Calculated properties

We ran r²SCAN on ZnMgS2 (Pmc2_1) and found that its heat capacity at constant volume (50 K) is 20.0 J/(mol K), its heat capacity at constant volume (100 K) is 47.2 J/(mol K), its heat capacity at constant volume (200 K) is 78.0 J/(mol K), its heat capacity at constant volume (298 K) is 88.8 J/(mol K), its heat capacity at constant volume (600 K) is 96.8 J/(mol K) and its heat capacity at constant volume (1000 K) is 98.8 J/(mol K).
When BaPb2(CO3)2F2 (R-3m) is calculated with r2SCAN+rVV10, the heat capacity at constant volume (50 K) is 77 J/(mol K), the heat capacity at constant volume (100 K) is 147 J/(mol K), the heat capacity at constant volume (200 K) is 204 J/(mol K), the heat capacity at constant volume (298 K) is 234 J/(mol K), the heat capacity at constant volume (600 K) is 282 J/(mol K) and the heat capacity at constant volume (1000 K) is 306 J/(mol K).
When Ga7BN8 (Cm) is calculated with r²SCAN, the heat capacity at constant volume (50 K) is 24 J/(mol K), the heat capacity at constant volume (100 K) is 91 J/(mol K), the heat capacity at constant volume (200 K) is 195 J/(mol K), the heat capacity at constant volume (298 K) is 269 J/(mol K), the heat capacity at constant volume (600 K) is 355 J/(mol K) and the heat capacity at constant volume (1000 K) is 382 J/(mol K).
We ran r²SCAN on CaAl4O7 (C2/c) and found that its heat capacity at constant volume (50 K) is 19 J/(mol K), its heat capacity at constant volume (100 K) is 67 J/(mol K), its heat capacity at constant volume (200 K) is 146 J/(mol K), its heat capacity at constant volume (298 K) is 198 J/(mol K), its heat capacity at constant volume (600 K) is 264 J/(mol K) and its heat capacity at constant volume (1000 K) is 286 J/(mol K). Experimentally, CaAl4O7 (C2/c) has a heat capacity of 194 J/(mol K) (powder, 298 K, adiabatic calorimetry).
We ran r²SCAN on suolunite (Ca2Si2O5(OH)2·H2O) and found that its heat capacity at constant volume (50 K) is 29 J/(mol K), its heat capacity at constant volume (100 K) is 91 J/(mol K), its heat capacity at constant volume (200 K) is 176 J/(mol K), its heat capacity at constant volume (298 K) is 227 J/(mol K), its heat capacity at constant volume (600 K) is 309 J/(mol K) and its heat capacity at constant volume (1000 K) is 349 J/(mol K).
We ran r²SCAN on gallium tantalate (GaTaO4) (Pna2_1) and found that its heat capacity at constant volume (50 K) is 14.4 J/(mol K), its heat capacity at constant volume (100 K) is 42.0 J/(mol K), its heat capacity at constant volume (200 K) is 85.8 J/(mol K), its heat capacity at constant volume (298 K) is 111.0 J/(mol K), its heat capacity at constant volume (600 K) is 137.4 J/(mol K) and its heat capacity at constant volume (1000 K) is 145.2 J/(mol K).
We ran r2SCAN+rVV10 on tantalum triselenide (TaSe3) (P2_1/m) and found that its heat capacity at constant volume (50 K) is 28.4 J/(mol K), its heat capacity at constant volume (100 K) is 65.2 J/(mol K), its heat capacity at constant volume (200 K) is 88.8 J/(mol K), its heat capacity at constant volume (298 K) is 94.4 J/(mol K), its heat capacity at constant volume (600 K) is 98.4 J/(mol K) and its heat capacity at constant volume (1000 K) is 99.2 J/(mol K).
We ran r²SCAN on CrAgTeF2 (P4/mmm) and found that its heat capacity at constant volume (50 K) is 39.5 J/(mol K), its heat capacity at constant volume (100 K) is 74.5 J/(mol K), its heat capacity at constant volume (200 K) is 103.0 J/(mol K), its heat capacity at constant volume (298 K) is 113.5 J/(mol K), its heat capacity at constant volume (600 K) is 121.5 J/(mol K) and its heat capacity at constant volume (1000 K) is 123.5 J/(mol K).
We ran r2SCAN+rVV10 on Bi4Au3Sm3 (I-43d) and found that its heat capacity at constant volume (50 K) is 150 J/(mol K), its heat capacity at constant volume (100 K) is 216 J/(mol K), its heat capacity at constant volume (200 K) is 240 J/(mol K), its heat capacity at constant volume (298 K) is 245 J/(mol K), its heat capacity at constant volume (600 K) is 248 J/(mol K) and its heat capacity at constant volume (1000 K) is 249 J/(mol K).
We ran r2SCAN+U on ScNiTeO6 (P4_2nm) and found that its heat capacity at constant volume (50 K) is 16.2 J/(mol K), its heat capacity at constant volume (100 K) is 57.6 J/(mol K), its heat capacity at constant volume (200 K) is 126.0 J/(mol K), its heat capacity at constant volume (298 K) is 164.7 J/(mol K), its heat capacity at constant volume (600 K) is 206.1 J/(mol K) and its heat capacity at constant volume (1000 K) is 217.8 J/(mol K).
When Sr4Zr4O11 (P1) is calculated with r²SCAN, the heat capacity at constant volume (50 K) is 82 J/(mol K), the heat capacity at constant volume (100 K) is 201 J/(mol K), the heat capacity at constant volume (200 K) is 334 J/(mol K), the heat capacity at constant volume (298 K) is 395 J/(mol K), the heat capacity at constant volume (600 K) is 450 J/(mol K) and the heat capacity at constant volume (1000 K) is 466 J/(mol K).
When barium metatantalate (BaTa2O6) (C2/m) is calculated with r²SCAN, the heat capacity at constant volume (50 K) is 38.7 J/(mol K), the heat capacity at constant volume (100 K) is 84.6 J/(mol K), the heat capacity at constant volume (200 K) is 141.3 J/(mol K), the heat capacity at constant volume (298 K) is 171.9 J/(mol K), the heat capacity at constant volume (600 K) is 207.0 J/(mol K) and the heat capacity at constant volume (1000 K) is 217.8 J/(mol K).